DFT results

Cs2Ba3(P2O7)2 (P212121) by vdW-DF-cx => volume of the unit cell 1608 Å³, number of atoms in the cell 92, volume per atom 17.48 Å³